r2SCAN predicts that BaYRh4 (F-43m) has an average Bader volume per Ba atom of 20.9 Å³, an average Bader volume per Y atom of 15.1 Å³ and an average Bader volume per Rh atom of 19.1 Å³.